{"formula": "PrZnSbO", "sg": "P4/nmm", "case": "at 600 K", "xc": "r2SCAN", "median mean free path of heat carriers [nm]": 4.9, "median group velocity of heat-carrying phonons [km s⁻¹]": 2.0, "median phonon scattering time for heat-carrying modes [ps]": 2.8}
{"formula": "Zn3GaAlSe6", "sg": "R3", "case": "absolute temperature 600 K", "xc": "r2SCAN", "median mean free path of heat carriers [nm]": 66, "median group velocity of heat-carrying phonons [km s⁻¹]": 2.1, "median phonon scattering time for heat-carrying modes [ps]": 28}